DFT results

rhombohedral CsClF6 (space group R-3) | PBEsol+D3(BJ) | lowest optical phonon at the zone centre (negative if imaginary) 65.07 cm⁻¹
Heusler Co2MnGe(100)/tetragonal PbClF(001) junction | r2SCAN+rVV10 (remark: this method failed a lab check: work of separation) | work of separation 0.902 J/m²
orthorhombic NiPdTe (space group Pnma) | DFT-r2SCAN | field gradient Vzz (Ni) -2.43 ×10²¹ V/m² | field gradient's asymmetry (Ni) 0.56 | quadrupole coupling size (Ni) 9.53 MHz | highest NQR line (Ni) 5.00 MHz | field gradient Vzz (Pd) -2.10 ×10²¹ V/m² | field gradient's asymmetry (Pd) 0.44
hexagonal NbCrIr6 (space group P-6m2), Ir-193 Mossbauer data | DFT-r2SCAN | mean isomer shift against Ir metal 0.56 mm/s
bixbyite In2O3 (space group Ia-3), N–Ti defect pair (N_O–Ti_In) | DFT-HSE06 (remark: N_O–Ti_In(+5) may not be converged; shallow levels aren't counted) | highest stable charge 5 e
tetragonal Ti4MoCu3 (space group P4/mmm), uniaxial [100] strain of -2.4% | EAM (force field) | volume 15 Å³/atom
orthorhombic Ta2NbO7F (space group Cmmm), holes | r2SCAN + SOC | Seebeck coefficient at 900 K (doping 1e+18 per cm³) 803 μV/K | Seebeck coefficient at 900 K (doping 1e+19 per cm³) 604 μV/K | Seebeck coefficient at 900 K (doping 1e+20 per cm³) 406 μV/K | Seebeck coefficient at 900 K (doping 1e+21 per cm³) 212 μV/K
V2Rh5Si (space group Pbam) | DFT-r2SCAN | mean Bader charge (V) 1.27 e | mean Bader charge (Rh) -0.67 e | mean Bader charge (Si) 0.82 e
1L-InSe/1L-SnS | r2SCAN+rVV10 with HSE06 band edges (remark: this method failed a lab check: barrier for holes) | hole barrier from the lower sheet into the upper 1.326 eV
body-centered cubic V, +1% isotropic strain within the (111) plane | AM05 | density of states within about 0.2 eV of the Fermi level 1.732 states/eV per atom | mean Fermi velocity 4.064 10⁵ m/s | energy relative to the unstrained cell -0.366 meV/atom | mean in-plane stress, positive in tension 0.254 GPa
GaAsSe3 (space group Cmc21) | rev-vdW-DF2 | energy of formation -0.3 eV/atom
ZrTiGe (space group P-62m) | r2SCAN+rVV10 | calculated band gap 0.0 eV
hexagonal WNb2S4Se2 (space group P-6m2) | PBEsol+DMFT | largest lasting moment of a d shell in the paramagnet 0.248 μB | largest instantaneous moment of a d shell 1.690 μB | mass enhancement of the quasiparticles 1.147
K2CmCl5 (space group Pnma) | r2SCAN+rVV10 | sizes of spin moments (with spin-orbit coupling, Cm) 6.53 μB
monoclinic Ir2Zn3 (space group C2/m), Ir-193 Mossbauer data | DFT-r2SCAN | isomer shift against Ir metal (Ir) -0.34 mm/s
trigonal KGaBiH (space group P3m1) | r2SCAN+rVV10 | energy above hull 0.0 meV/atom | cohesive energy 2.55 eV/atom | density 5.24 g/cm³ | formation energy with spin-orbit coupling -0.326 eV/atom